Calculated properties

Calculations on La<sub>3</sub>TiSb<sub>5</sub> in P6<sub>3</sub>/mcm, no. 193 with PBEsol yield a cell volume (Z = 2) of 479.4 Å³.
Calculations on ScAlN2 in Pmmn with PET-OMat-S+D3(BJ) (machine-learned potential) yield a cell volume of 78.34 Å³ and a number of formula units Z of 2.
Calculations on YScTi<sub>2</sub>B<sub>8</sub> in P6/mmm, no. 191 with r2SCAN yield a cell volume of 116.4 Å³ and a number of formula units Z of 1.
Calculations on SiH in P-3m1, no. 164 with rev-vdW-DF2 yield a cell volume of 64.61 Å³, a number of formula units Z of 2 and a volume per atom of 16.15 Å³.
Calculations on RhNbTe2 in Cmce with r2SCAN+rVV10 yield a cell volume of 764.8 Å³ and a number of atoms in the cell of 32.
With r2SCAN, we obtain for VCrGaC in P-6m2 a cell volume (Z = 2) of 92.96 Å³ and a volume per atom of 11.62 Å³.
Calculations on Hf5CuZn4 in P4/mmm with PBEsol yield a cell volume of 171.0 Å³, a number of formula units Z of 1 and a volume per atom of 17.10 Å³.
With PBE, we obtain for Cd<sub>3</sub>Al in P-6m2, no. 187 a cell volume (4 atoms) of 84.79 Å³ and a volume per atom of 21.20 Å³.
With r2SCAN+D3(BJ), we obtain for In<sub>4</sub>Te<sub>2</sub>SeS in Cm, no. 8 a cell volume of 510.7 Å³ and a number of formula units Z of 2.
With r2SCAN, we obtain for V2InC in P63/mmc a cell volume (Z = 2) of 105.9 Å³.
Calculations on SrY<sub>4</sub>Ga<sub>5</sub> in Cmcm, no. 63 with r2SCAN+rVV10 yield a cell volume of 996.8 Å³ and a number of formula units Z of 4.
Calculations on Mo<sub>6</sub>OsSi in Pm-3, no. 200 with r2SCAN yield a cell volume of 120.2 Å³ and a number of atoms in the cell of 8.
With r2SCAN, we obtain for La3MnFe2C6 in Amm2 a cell volume of 345.4 Å³ and a number of formula units Z of 2.
Calculations on Li<sub>4</sub>RhO<sub>4</sub> in P4<sub>2</sub>/mcm, no. 132 with r2SCAN yield a cell volume of 200.2 Å³ and a number of atoms in the cell of 18.
Calculations on ZrAs<sub>2</sub>O<sub>6</sub>F<sub>2</sub> in P-3m1, no. 164 with vdW-DF3-opt2 yield a cell volume (11 atoms) of 165.1 Å³ and a volume per atom of 15.01 Å³.
With MACE-MPA-0 (machine-learned potential), we obtain for LuNi<sub>4</sub>Au in F-43m, no. 216 a cell volume (24 atoms) of 331.3 Å³ and a volume per atom of 13.80 Å³.